Simulation summary

Formula	Space group	Method	Result
Zr2CoCu	Fm-3m, #225	r2SCAN	unit cell volume 271.5 Å³; number of formula units Z 4
AlBN2	R3m	LDA	unit cell volume (hexagonal axes, 24 atoms) 192.2 Å³
RuCoAl2	Cmmm, #65	BLYP	unit-cell volume 105.8 Å³; number of atoms in the cell 8; volume per atom 13.22 Å³
8H-SiC	P63mc	HSE06	unit-cell volume (Z = 8) 164.2 Å³
W	I4/mmm, #139	PBE	unit cell volume 33.06 Å³; number of atoms in the cell 2; volume per atom 16.53 Å³
Ba2GaTaO6	Fm-3m, #225	MACE-MPA-0 (machine-learned potential)	conventional cell volume 542.5 Å³; number of atoms in the cell 40
KBaAgVSe4	I-4, #82	HSE06	unit-cell volume (16 atoms) 473.0 Å³
Nd6ErTe8	Fm-3m, #225	r2SCAN+rVV10	unit cell volume (Z = 4) 2006 Å³; volume per atom 33.43 Å³
MgHgIn4S8	F-43m	r2SCAN	volume of the unit cell 1286 Å³; number of atoms in the cell 56; volume per atom 22.96 Å³
Ag2ScBO4	I-4	r2SCAN	unit cell volume (Z = 2) 193.6 Å³
Mg3AuN	Pm-3m, #221	r2SCAN	unit cell volume (Z = 1) 75.75 Å³; volume per atom 15.15 Å³
K2TlCl3	Immm	HSE06	cell volume 394.0 Å³; number of atoms in the cell 12